DFT results

triclinic K2Ca4Si8O21 [P-1, No. 2]
functional: r2SCAN shifted to the HSE06 gap
refractive index at long wavelengths: 1.58
electronic permittivity: 2.49
refractive index at 589 nm: 1.59
birefringence at long wavelengths: 0.010
birefringence at 589 nm: 0.011
Abbe number: 72

tetragonal Sr5Ni2Sb [I4/mcm, No. 140]
functional: r²SCAN
electrons per atom (filled shells, Ni 3d): 9.1
band centre from the Fermi level (filled shells, Ni 3d): -1.29 eV
electrons per atom (filled shells, Sb 5s): 1.8
band centre from the Fermi level (filled shells, Sb 5s): -9.28 eV
electrons per atom (filled shells, Sb 5p): 4.9
band centre from the Fermi level (filled shells, Sb 5p): -2.50 eV

tetragonal Ni2IrPt [P4/mmm, No. 123]
functional: r²SCAN
field gradient Vzz (Ni): 2.08 ×10²¹ V/m²
field gradient's asymmetry (Ni): 0.00
quadrupole coupling size (Ni): 8.14 MHz
highest NQR line (Ni): 4.07 MHz

Mg2HgCdSe4 [I-42m], Cd vacancy, in the growth that favours it most
functional: r2SCAN+rVV10 with HSE06 band edges
remark: further charges may be stable
formation energy with Fermi level at valence band top (charge +4): 1.63 eV
formation energy with Fermi level at valence band top (charge +3): 1.30 eV
formation energy with Fermi level at valence band top (charge +2): 1.23 eV
formation energy with Fermi level at valence band top (charge 0): 2.19 eV
formation energy with Fermi level at valence band top (charge -1): 2.85 eV
formation energy with Fermi level at valence band top (charge -2): 4.01 eV

monoclinic Ba2TiS4 [P2_1/m, No. 11], Cl-on-S substitution, site 2e at 0.63 0.25 0.95, in the growth that favours it most
functional: r2SCAN+rVV10 with HSE06 band edges
remark: further charges may be stable
formation energy with Fermi level in mid gap: 0.68 eV

Cu3TaTe3S [R3m]
functional: r2SCAN+rVV10
mean phonon frequency (Cu): 135 cm-1
mean phonon frequency (Ta): 151 cm-1
mean phonon frequency (Te): 124 cm-1
mean phonon frequency (S): 275 cm-1

orthorhombic PdAg5 [Immm, No. 71]
functional: r²SCAN
colour CIELAB (L*): 84
colour CIELAB (a*): 1
colour CIELAB (b*): 6
colour CIELAB (C*): 7

orthorhombic Ti3Nb3Si4 [Amm2, No. 38]
functional: GGA-PBEsol
lowest optical phonon at the zone centre (negative if imaginary): 119.3 cm⁻¹
electron-phonon coupling constant λ: 0.279
electrons' mean free path at 300 K: 9.144 nm

orthorhombic Hf2CuSi4 [Cmcm, No. 63]
functional: r²SCAN
colour CIELAB (L*): 78
colour CIELAB (a*): 0.00
colour CIELAB (b*): 1
colour CIELAB (C*): 1

rhombohedral NaZn4As3 [R-3m, No. 166], hole-type charge carriers
functional: r2SCAN + SOC
remark: The undoped crystal's own electrons and holes change the coefficient by 10 μV/K or more up to 10¹⁹ per cm³ at 600 K and up to 10²⁰ at 900 K, and the second set's often at heavier doping and lower temperature too. Those values, of which some even have their sign reversed, hang on the gap, and on giving electrons and holes the same relaxation time. r2SCAN usually makes a gap too narrow. HSE06 gives these bands a gap of 0.66 eV
Seebeck coefficient at 300 K (doping 1e+18 per cm³): 358 μV/K
Seebeck coefficient at 300 K (doping 1e+19 per cm³): 187 μV/K
Seebeck coefficient at 300 K (doping 1e+20 per cm³): 90 μV/K
Seebeck coefficient at 300 K (doping 1e+21 per cm³): 23 μV/K

trigonal Pd4Cu3Al2 [P-3m1, No. 164]
functional: r²SCAN
width of hyperbolic range: 0.00 eV
mean interband ε2 from 800 to 2500 nm: 40

pyrochlore Lu2Ti2O7 [Fd-3m], electrons
functional: HSE06 + SOC
Seebeck coefficient at 600 K (doping 1e+18 per cm³): -654 μV/K
Seebeck coefficient at 600 K (doping 1e+19 per cm³): -457 μV/K
Seebeck coefficient at 600 K (doping 1e+20 per cm³): -272 μV/K
Seebeck coefficient at 600 K (doping 1e+21 per cm³): -137 μV/K